tetragonal NiPtCu8 [P4/m] by DFT-r2SCAN (remark: doubtful) → density of states N(E) averaged over approximately E_F ± 0.2 eV 0.430 states/eV per atom
Sn(100) on a FeB-structured TiSi(110) substrate by r2SCAN+rVV10 → work of separation W_sep 1.66 J/m2, adhesion work (no more than twice the surface energy of the metal) 1.19 J/m2, wetting angle 0 °, metal–substrate distance 1.89 Å
trigonal CsLiPtCl6 [P312] by r2SCAN with spin–orbit coupling → r2SCAN+SOC band gap 2.30 eV
Ba2Ca2Cu3HgO8 [P4/mmm], at 600 K by DFT-r2SCAN → lattice thermal conductivity (κ_l) along [100] 2.4 W/m-K, κ_ph ∥ b 2.4 W/m-K, c-axis phonon thermal conductivity k_ph 1.1 W/m-K
monoclinic Cu3TaTeSe2S [Cm] by r2SCAN with spin–orbit coupling → intrinsic σ/τ along the most conductive axis at 900 K 0.00069 ×10¹⁸ per Ω m s, intrinsic conductivity per relaxation time σ/τ at 900 K along the second most conductive axis 0.00062 ×10¹⁸ per Ω m s, electrical conductivity divided by relaxation time (undoped, third-best conducting axis, 900 K) 0.00058 ×10¹⁸ per Ω m s
CsBaVO4 [Pnma], (210) surface by DFT-r2SCAN → surface energy σ 0.42 J/m2
orthorhombic CoRh2Pt5 [Fmmm] by DFT-r2SCAN → net spin moment 0.78 Bohr magnetons per atom
cinnabar-type cadmium(II) telluride [P3121], substitutional Ca impurity at the Cd site (CaCd), Ca doping level: 3.7% by DFT-r2SCAN → a-axis length 4.553 Å, lattice constant c 10.51 Å, mean dopant–neighbour distance over the 4 closest atoms 3.116 Å, per-atom volume change ΔV/V_0 0.246 %
Sc2Pt3Zn [P-3m1] by DFT-r2SCAN → density of states N(E) averaged over approximately E_F ± 0.2 eV 0.489 states/eV per atom, ħω_p (directional average) 6.222 eV, Drude plasma frequency for light polarized in the basal plane 6.298 eV, intraband plasma frequency ω_p (E ∥ c) 6.066 eV, product of resistivity and electron mean free path, averaged over directions 9.649 10⁻¹⁶ Ω m², bulk resistivity × MFP, basal plane 9.363 10⁻¹⁶ Ω m²
pyrope garnet Mg3Al2Si3O12, O vacancy (VO) by r2SCAN with HSE06 band edges (remark: further charges may be stable) → emission FWHM at 300 K for hole capture in charge state 0 0.91 eV
AgCuS [Pnma], (100) surface, 7.9 Å film by DFT-r2SCAN → mean nearest-neighbour (NN) spacing 2.338 Å, geometric slab thickness excluding atomic radii 6.941 Å, minimum atomic pair distance r_min 2.254 Å
orthorhombic distrontium germanide [Pnma] by DFT-r2SCAN → wavenumber of the most intense infrared band 90 cm-1, IR intensity of the most intense mode 176 km/mol, infrared intensity sum 803 km/mol, highest infrared-active longitudinal optical mode frequency 170 cm-1